Computed values

tetragonal ScRhAu$_2$ (#123), neutral gold antisite on the scandium site, 32 atoms/cell; DFT-HSE06; density of states within about 0.4 eV of the Fermi level: 0.176 states/eV per atom
rhombohedral Au$_9$In$_3$Bi$_2$Sb (#146); DFT (LDA); density of states within about 0.4 eV of the Fermi level: 0.337 states/eV per atom
trigonal NbSi$_2$ (#151), neutral nitrogen at an interstitial site, 27 atoms/cell; r2SCAN+rVV10; density of states within about 0.4 eV of the Fermi level: 0.277 states/eV per atom
tetragonal CaPdRuGe$_2$ (#119); DFT-PBEsol; density of states within about 0.4 eV of the Fermi level: 0.408 states/eV per atom
hexagonal BaCu$_2$Al$_3$ (#191), neutral aluminum self-interstitial, 36 atoms/cell; DFT-HSE06 (remark: doubtful: a label or description may not fit the structure that was computed); density of states within about 0.4 eV of the Fermi level: 0.270 states/eV per atom
cubic La$_4$Sn$_3$ (#220), calcium dopant on a lanthanum site, Ca doping level: 6.25%; DFT-PBEsol (remark: doubtful); density of states within about 0.4 eV of the Fermi level: 0.727 states/eV per atom
4Ha-TaSe$_2$; rVV10; density of states within about 0.4 eV of the Fermi level: 0.690 states/eV per atom
orthorhombic ordered Ta$_{0.5}$Nb$_{1.5}$Ru (#38); vdW-DF3-opt2 (remark: doubtful: the average over energy may be far from the value at the Fermi level itself, and can even change the other way); density of states within about 0.4 eV of the Fermi level: 0.874 states/eV per atom
tetragonal Mg$_5$PtZn$_4$ (#123), aluminum dopant on a magnesium site (next to 6 Mg and 8 Zn), substitution level 1/20; DFT-PBEsol (remark: doubtful); density of states within about 0.4 eV of the Fermi level: 0.297 states/eV per atom
trigonal Ga$_2$SbPAs$_2$ (#156), keeping the Ga$_2$AlPAs$_2$ lattice; r2SCAN+D4; density of states within about 0.4 eV of the Fermi level: 0.218 states/eV per atom
orthorhombic CuPSe (#62), keeping the CuPS lattice; DFT-PBEsol; density of states within about 0.4 eV of the Fermi level: 0.196 states/eV per atom
monoclinic Sr$_2$CuAgAl$_4$Si$_2$ (#5); SG4; density of states within about 0.4 eV of the Fermi level: 0.234 states/eV per atom
ZrHf₂GeS₈ (Cmmm, No. 65); DFT (LDA); density of states within about 0.4 eV of the Fermi level: 0.300 states/eV per atom
monoclinic Zr$_3$Pd$_2$Ni$_2$Bi$_2$As$_2$ (#6); TASK; density of states within about 0.4 eV of the Fermi level: 0.320 states/eV per atom
W6Fe7 (R-3m); DFT (LDA); density of states within about 0.4 eV of the Fermi level: 1.244 states/eV per atom; spin polarisation near the Fermi level: -8.36 %; largest spin moment on one atom: 0.668 μB
Cu14AlSn (Amm2); WC; density of states within about 0.4 eV of the Fermi level: 0.297 states/eV per atom
FeAg9Zn2 (P4/mmm), on the lattice of FePd9Zn2; DFT-r2SCAN; density of states within about 0.4 eV of the Fermi level: 0.351 states/eV per atom; spin polarisation near the Fermi level: -19.15 %; largest spin moment on one atom: 3.053 μB
orthorhombic La$_2$Pd$_3$AgGe$_4$ (#21), silicon dopant on a germanium site (site 1 of 3), substitution level 1/12; DFT-r2SCAN; density of states within about 0.4 eV of the Fermi level: 0.452 states/eV per atom
trigonal LaSc$_2$Al$_3$N$_6$ (#156); LAK; density of states within about 0.4 eV of the Fermi level: 0.138 states/eV per atom
Pd9Ni2Te (P4/mmm), Mn substituting for Pd (site 2 of 4), 1 in 18; DFT-r2SCAN (remark: doubtful: the cells may be in different spin or electronic states, so their differences needn't come from the stated change); density of states within about 0.4 eV of the Fermi level: 0.838 states/eV per atom; spin polarisation near the Fermi level: -32.17 %; net spin moment of the cell: 11.99 μB; largest spin moment on one atom: 4.203 μB
orthorhombic Ti$_3$NTe (#63), neutral hydrogen at an interstitial site, 30 atoms/cell; r2SCAN+SOC; density of states within about 0.4 eV of the Fermi level: 0.649 states/eV per atom
tetragonal La$_2$Ag$_3$CuAl$_4$ (#115), gallium dopant on an aluminum site (site 2 of 3), Ga doping level: 25%; optB88-vdW; density of states within about 0.4 eV of the Fermi level: 0.642 states/eV per atom
cubic NiCo$_2$S$_4$ (#227), biaxially strained by -1% in the (001) plane; DFT-r2SCAN; density of states within about 0.4 eV of the Fermi level: 0.527 states/eV per atom; energy relative to the unstrained cell: 2.339 meV/atom; mean in-plane stress, positive in tension: -2.457 GPa
tetragonal ScPt$_2$Zn (#123), neutral scandium-site vacancy, 32 atoms/cell; DFT-PBEsol; density of states within about 0.4 eV of the Fermi level: 0.312 states/eV per atom
Mg5Sc6Al (Cmmm), Ag substituting for Mg (next to 6 Mg and 8 Sc), 1 in 15; DFT-PBEsol; density of states within about 0.4 eV of the Fermi level: 0.966 states/eV per atom
trigonal Pb$_2$Bi$_2$S$_5$ (#164); rev-vdW-DF2; density of states within about 0.4 eV of the Fermi level: 0.449 states/eV per atom
hexagonal Ta$_3$AlC$_2$ (#194), mercury dopant on an aluminum site, Hg doping level: 12.5%; r2SCAN+SOC; density of states within about 0.4 eV of the Fermi level: 0.247 states/eV per atom
orthorhombic Cu$_4$ZnHgSn$_2$Se$_4$Te$_4$ (#38); DFT-r2SCAN; density of states within about 0.4 eV of the Fermi level: 0.158 states/eV per atom
hexagonal Au$_3$Zn (#187), gallium dopant on a zinc site, substitution level 1/9; DFT-r2SCAN (remark: doubtful); density of states within about 0.4 eV of the Fermi level: 0.333 states/eV per atom
tetragonal Mg$_4$La$_3$ (#139), neutral lanthanum self-interstitial, 35 atoms/cell; DFT-PBEsol; density of states within about 0.4 eV of the Fermi level: 0.901 states/eV per atom
AuPSe2 (Pm); vdW-DF-cx; density of states within about 0.4 eV of the Fermi level: 0.159 states/eV per atom
hexagonal Ti$_3$InN$_2$ (#194), neutral titanium self-interstitial, 48 atoms/cell; DFT-PBEsol; density of states within about 0.4 eV of the Fermi level: 0.531 states/eV per atom